Q: What does r2SCAN meta-GGA give for CuCdGaS$_{3}$ [Cm, monoclinic]?
A: The bulk modulus B$_{0}$ is 74 GPa.

Task: estimate the r2SCAN meta-GGA result for the BaSr$_{3}$Zr$_{4}$Se$_{12}$(1 0 $\bar{1}$) surface [Pm, monoclinic].
Answer: surface energy per unit area 0.37 J m-2

Task: estimate the r2SCAN+rVV10 result for Cs6InP3 [P21/m].
Answer: energy above the ground-state hull 0.0 meV/atom, energy of cohesion 2.31 eV per atom and density 4.52 g/cc

Q: What does r2SCAN meta-GGA give for Hf$_{2}$V$_{3}$Mn [R$\bar{3}$m, rhombohedral]?
A: The NN V–Mn separation is 2.56 Å and the NN Hf–V separation is 2.99 Å.

Q: What does HSE06 with spin–orbit coupling give for the Ge–Ge$_{0.875}$Si$_{0.125}$ heterointerface, coherently strained to (110)-oriented Ge?
A: The conduction band offset E$_{c}$(Ge0.875Si0.125) − E$_{c}$(Ge) is -0.0379 eV, the valence band offset E$_{v}$(Ge) − E$_{v}$(Ge0.875Si0.125) is 0.0822 eV, the calculated band gap of Ge is 0.716 eV and the calculated band gap of Ge0.875Si0.125 is 0.761 eV.

Q: What does r2SCAN meta-GGA give for CaAsP [Cc]?
A: The average Bader charge of Ca is 1.42 e, the average Bader charge of As is -0.58 e and the average Bader charge of P is -0.84 e.

Task: estimate the r2SCAN+rVV10 with HSE06 band edges result for an iodine-on-sulfur antisite defect in Ac$_{3}$Si$_{2}$S$_{8}$I [C2/c, monoclinic] (8f (0.07, 0.15, 0.54)).
Answer: trap level E$_{t}$ − E$_{v}$ (-1/+1) 2.53 eV and trap depth E$_{c}$ − E$_{t}$ (-1/+1) 1.48 eV

Task: estimate the PBE0 result for a pair made of germanium on the gallium site and germanium on the gallium site in β-Ga$_{2}$O$_{3}$ [C2/m, monoclinic].
Answer: pairing energy for $\mathrm{Ge_{Ga}}^{+1}$ + $\mathrm{Ge_{Ga}}^{+1}$ ⇌ ($\mathrm{Ge_{Ga}}$–$\mathrm{Ge_{Ga}}$)$^{+2}$ (isolated defects minus complex) -0.34 eV